Calculated properties

Crystal; Space group; Theory; net magnetic moment μ [Bohr magnetons per atom]
Ga2Sn2Ge; #82; r2SCAN+rVV10; 0.0
InMn4NiSe8; #216; optB88-vdW; 0.9
ZrRu2Zn; #123; r²SCAN; 0.1
Rb3Tl3PuBr8; #166; r2SCAN+rVV10; 0.4